C5H10F2N2 [C2/c] / r2SCAN+rVV10 / number of 2p electrons per carbon atom in filled states 2.7 / normalized first moment of the occupied C 2p projected density of states about the VBM -5.50 eV / number of 1s electrons per hydrogen atom in filled states 0.7 / normalized first moment of the occupied H 1s projected density of states about the VBM -5.16 eV / number of 2p electrons per nitrogen atom in filled states 3.3 / normalized first moment of the occupied N 2p projected density of states about the VBM -4.02 eV
stannite ZnCu2SiS4, Al-on-Zn substitution / r2SCAN with HSE06 band edges / unpaired electron count at charge +1 0.00 / unpaired electron count at charge 0 1 / unpaired electron count at charge -1 0.00
Cr3InMn2Se8 [R-3m] / r2SCAN / root mean square atomic displacement (Mn, ∥ c, 298 K) 0.101 Å / √⟨u_⊥c²⟩ of Mn at 298 K 0.100 Å / root mean square atomic displacement (In, ∥ c, 298 K) 0.090 Å / √⟨u_⊥c²⟩ of In at 298 K 0.113 Å / root mean square atomic displacement (Cr, ∥ c, 298 K) 0.088 Å / √⟨u_⊥c²⟩ of Cr at 298 K 0.085 Å
HfZrC2 [P3m1] / MACE-MPA-0 (machine-learned potential) / energy relative to the P63/mmc ordering 10.69 meV atom⁻¹
AgLa6Te5 [C2/m] / r2SCAN+rVV10 / number of 4d electrons per silver atom in filled states 9.7 / silver 4d band centre (filled states only, Fermi level at zero) -5.18 eV / number of 5d electrons per lanthanum atom in filled states 2.2 / lanthanum 5d band centre (filled states only, Fermi level at zero) -2.58 eV / number of 4f electrons per lanthanum atom in filled states 0.2 / lanthanum 4f band centre (filled states only, Fermi level at zero) -2.23 eV
ZnCu2SiTe2Se2 [Fmm2] / r2SCAN / zz component of the Cu electric-field-gradient tensor in its principal axis system -1.14 ×10²¹ V/m² / asymmetry parameter η of the Cu EFG tensor 0.97 / size of the Cu NMR quadrupolar coupling CQ 6.04 MHz / highest zero-field quadrupole resonance frequency of the Cu nuclei 3.46 MHz / zz component of the Zn electric-field-gradient tensor in its principal axis system 2.27 ×10²¹ V/m² / asymmetry parameter η of the Zn EFG tensor 0.79
C7H16N6O3 [P-1] / r2SCAN+rVV10 / me* 1.80 mₑ
xenotime-type ErAsO4 / r2SCAN / in-plane (ab) hole effective mass 2.5 mₑ / mh* along c 6.1 mₑ
Ga3Pb3SbSi2O14 [P321] / r2SCAN + spin-orbit coupling / spin splitting of the valence band 12 meV / magnitude of the conduction-band spin splitting 0.00 meV
Al5Rh2La [Immm] / r2SCAN / modulus of rigidity (G) 46.4 GPa / elastic modulus (E) 120 GPa / Poisson's ratio 0.30 / ρ 5.45 g/cm3 / bulk modulus 96.0 GPa / universal anisotropy 0.31
LiMg4Ru2H13 [P63/mmc], (10-10) surface, ending in half a plane of Mg4H6 over 4 H, from the bulk band edges / HSE06 / E_vac − E_CBM 1.5 eV
InSb [R-3m] / r2SCAN+rVV10 / net spin moment 0.0 Bohr magnetons per atom